{"formula": "TmPdGa", "sg": "Pnma", "xc": "r²SCAN", "bulk modulus B [GPa]": 110}
{"formula": "Pd5Ag4", "sg": "No. 139", "xc": "r²SCAN", "bulk modulus B [GPa]": 144}
{"formula": "LaMoO4", "sg": "No. 15", "xc": "r²SCAN", "bulk modulus B [GPa]": 127}
{"formula": "Y2ScGa2", "sg": "No. 127", "xc": "r²SCAN", "bulk modulus B [GPa]": 72}
{"formula": "tau-boride Zr2Ni21B6", "xc": "r²SCAN", "bulk modulus B [GPa]": 242}
{"formula": "V13Al3", "sg": "Amm2", "xc": "r²SCAN", "bulk modulus B [GPa]": 143}
{"formula": "Hf4CuZn", "sg": "No. 123", "xc": "GGA-PBEsol", "bulk modulus B [GPa]": 123}
{"formula": "CoGa3", "sg": "No. 136", "xc": "r²SCAN", "bulk modulus B [GPa]": 113}
{"formula": "Ru2CoSi", "sg": "No. 216", "xc": "HSE", "remark": "doubtful: the cell is unstable against strain in DFT", "bulk modulus B [GPa]": 229}
{"formula": "Tb2Al", "sg": "No. 62", "xc": "r²SCAN", "bulk modulus B [GPa]": 56}
{"formula": "Ba2RhPt3Ga4", "sg": "P-4m2", "xc": "r²SCAN", "bulk modulus B [GPa]": 91}
{"formula": "OsC4O4Cl2", "sg": "No. 15", "xc": "r2SCAN+rVV10", "bulk modulus B [GPa]": 12}
{"formula": "BaMg5Au3", "sg": "No. 63", "xc": "r²SCAN", "bulk modulus B [GPa]": 52}
{"formula": "LaIrRhPt3", "sg": "No. 74", "xc": "SevenNet-l3i5 (machine-learned potential)", "bulk modulus B [GPa]": 186}
{"formula": "CuMg2AlSe4", "sg": "No. 82", "xc": "r2SCAN+rVV10", "bulk modulus B [GPa]": 61}
{"formula": "Hf2CoP", "sg": "No. 11", "xc": "r²SCAN", "bulk modulus B [GPa]": 174}
{"formula": "Zr8C4O3", "sg": "No. 166", "xc": "r²SCAN", "bulk modulus B [GPa]": 195}
{"formula": "H2HgF4", "sg": "C2/m", "xc": "r2SCAN+D3(BJ)", "bulk modulus B [GPa]": 31}
{"formula": "Ba2PdCuAl6", "sg": "No. 166", "xc": "GGA-PBEsol", "bulk modulus B [GPa]": 64}
{"formula": "beta-CdP2", "xc": "r²SCAN", "bulk modulus B [GPa]": 62}
{"formula": "Fe10Pt17Al3", "sg": "No. 2", "xc": "r²SCAN", "bulk modulus B [GPa]": 214}
{"formula": "Ba2Mg6Zn", "sg": "No. 12", "xc": "r²SCAN", "bulk modulus B [GPa]": 26}
{"formula": "Ga2GeO4", "sg": "No. 40", "xc": "r²SCAN", "bulk modulus B [GPa]": 52}
{"formula": "zircon-type HfSiO4", "xc": "r²SCAN", "bulk modulus B [GPa]": 237}
{"formula": "Ta2NbW3", "sg": "No. 65", "xc": "r²SCAN", "bulk modulus B [GPa]": 252}
{"formula": "CaFe2Ni3", "sg": "No. 191", "xc": "r²SCAN", "bulk modulus B [GPa]": 129}
{"formula": "RbCdGeAs2", "sg": "No. 2", "xc": "r2SCAN+rVV10", "bulk modulus B [GPa]": 29}
{"formula": "GdY3V4O16", "sg": "C222", "xc": "r2SCAN+U", "bulk modulus B [GPa]": 138}
{"formula": "SrFeZr2N4", "sg": "No. 63", "xc": "r²SCAN", "bulk modulus B [GPa]": 172}
{"formula": "GaAs", "xc": "rev-vdW-DF2", "bulk modulus B [GPa]": 63, "lab value": "bulk modulus = 75 GPa (cubic)"}
{"formula": "Nb7Au", "sg": "No. 123", "xc": "MACE-MPA-0 (machine-learned potential)", "bulk modulus B [GPa]": 179}
{"formula": "rock-salt LaAs", "sg": "Fm-3m", "xc": "r2SCAN+rVV10", "bulk modulus B [GPa]": 72, "lab value": "bulk modulus = 92 GPa"}